Calculated properties

Q: What does r2SCAN meta-GGA give for SrLaPt2As2 (P-3m1)?
A: The ħω_p is 3.6 eV, the ⟨v_F²⟩^(1/2) is 0.76 ×10⁶ m/s, the Allen–Dynes logarithmically averaged phonon energy is 10 meV, the coupling-weighted RMS phonon energy is 14 meV, the EPC constant λ × second moment of the phonon energy ⟨ω²⟩ is 62 meV² and the energy below which phonons contribute 50% of the EPC constant λ is 9.4 meV.

Task: estimate the r2SCAN meta-GGA result for tetragonal Hf2GaSb3 (P-4m2).
Answer: ħω_p,a 4.8 eV and Drude plasma energy ħω_p in the c direction 2.1 eV